At the r²SCAN+rVV10 level, Sb2AsSe2 in C2/m shows a vibrational entropy (50 K) of 37.0 J/(mol K), a vibrational entropy (100 K) of 89.5 J/(mol K), a vibrational entropy (200 K) of 163.0 J/(mol K), a vibrational entropy (298 K) of 210.0 J/(mol K), a vibrational entropy (600 K) of 295.5 J/(mol K) and a vibrational entropy (1000 K) of 359.0 J/(mol K).
At the r²SCAN+U level, orthorhombic MgFeTi4O10 in Amm2 shows a vibrational entropy (50 K) of 10 J/(mol K), a vibrational entropy (100 K) of 50 J/(mol K), a vibrational entropy (200 K) of 162 J/(mol K), a vibrational entropy (298 K) of 266 J/(mol K), a vibrational entropy (600 K) of 502 J/(mol K) and a vibrational entropy (1000 K) of 694 J/(mol K).
At the r2SCAN level, hexagonal ScIr3B4 in P63/m shows a vibrational entropy (50 K) of 10.4 J/(mol K), a vibrational entropy (100 K) of 43.2 J/(mol K), a vibrational entropy (200 K) of 109.6 J/(mol K), a vibrational entropy (298 K) of 164.8 J/(mol K), a vibrational entropy (600 K) of 285.6 J/(mol K) and a vibrational entropy (1000 K) of 382.4 J/(mol K).
At the r²SCAN+rVV10 level, K2CaZrSe4 in P2/m shows a vibrational entropy (50 K) of 33.6 J/(mol K), a vibrational entropy (100 K) of 108.8 J/(mol K), a vibrational entropy (200 K) of 224.0 J/(mol K), a vibrational entropy (298 K) of 299.2 J/(mol K), a vibrational entropy (600 K) of 435.2 J/(mol K) and a vibrational entropy (1000 K) of 536.8 J/(mol K).